Simulation summary

| Compound | Space group | Functional | Result |
|---|---|---|---|
| PdSi on ZnO(000-1) | - | r²SCAN | γ$_{int}$ 1.00 J m⁻² |
| La$_2$MgIr$_3$Si$_4$ | No. 115 | r²SCAN | average Bader volume of La 20.2 Å^3; average Bader volume of Mg 5.7 Å^3; average Bader volume of Ir 25.2 Å^3; average Bader volume of Si 15.5 Å^3 |